{"compound": "ZrNCl on phosphorene", "method": "r2SCAN+rVV10 with HSE06 band edges", "remark": "this method failed a lab check: barrier for holes", "valence-band offset (phosphorene minus ZrNCl) [eV]": 2.026}
{"compound": "CdCl2 on WTeSe", "method": "r2SCAN+rVV10 with HSE06 band edges", "remark": "this method failed a lab check: barrier for holes", "valence-band offset (WTeSe minus CdCl2) [eV]": 3.52}
{"compound": "MoSSe/MoxW1−xS2 (x = 0.5) vdW heterojunction", "method": "r2SCAN+rVV10 with HSE06 band edges", "remark": "this method failed a lab check: barrier for holes", "valence-band offset (Mo0.5W0.5S2 minus MoSSe) [eV]": -0.451}
{"compound": "MoTeS on PtTeS", "method": "r2SCAN+rVV10 with HSE06 band edges", "remark": "this method failed a lab check: barrier for holes", "valence-band offset (PtTeS minus MoTeS) [eV]": -0.172}
{"compound": "BiOCl/BiClTe vdW heterojunction", "method": "r2SCAN+rVV10 with HSE06 band edges", "remark": "this method failed a lab check: barrier for holes", "valence-band offset (BiClTe minus BiOCl) [eV]": 2.22}
{"compound": "Ca(OH)2/MoSi2N4 vdW heterojunction", "method": "r2SCAN+rVV10 with HSE06 band edges", "remark": "this method failed a lab check: barrier for holes", "valence-band offset (MoSi2N4 minus Ca(OH)2) [eV]": 0.110}
{"compound": "ZrSeS on MoSe2", "method": "r2SCAN+rVV10 with HSE06 band edges", "remark": "this method failed a lab check: barrier for holes", "valence-band offset (MoSe2 minus ZrSeS) [eV]": 0.597}
{"compound": "MoO3/BiOBr vdW heterojunction", "method": "r2SCAN+rVV10 with HSE06 band edges", "remark": "this method failed a lab check: barrier for holes", "valence-band offset (BiOBr minus MoO3) [eV]": 1.74}
{"compound": "GaSe/antimonene vdW heterojunction", "method": "r2SCAN+rVV10 with HSE06 band edges", "remark": "this method failed a lab check: barrier for holes", "valence-band offset (antimonene minus GaSe) [eV]": 1.479}
{"compound": "PtO2/CdI2 vdW heterojunction", "method": "r2SCAN+rVV10 with HSE06 band edges", "remark": "this method failed a lab check: barrier for holes", "valence-band offset (CdI2 minus PtO2) [eV]": 1.48}
{"compound": "HgI2/PtSTe vdW heterojunction", "method": "r2SCAN+rVV10 with HSE06 band edges", "remark": "this method failed a lab check: barrier for holes", "valence-band offset (PtSTe minus HgI2) [eV]": 1.39}
{"compound": "arsenene/MgAl2Se4 vdW heterojunction", "method": "r2SCAN+rVV10 with HSE06 band edges", "remark": "this method failed a lab check: barrier for holes", "valence-band offset (MgAl2Se4 minus arsenene) [eV]": 0.319}